Simulation summary

| formula | symmetry | functional | result |
|---|---|---|---|
| SrGaTaO5 | C2/c | DFT-r2SCAN | cell volume V (Z = 4) 436.5 Å³ |
| zincblende Si₀.₅Sn₀.₅ | - | DFT-PBE | cell volume V 226.7 Å³; number of atoms in the cell 8 |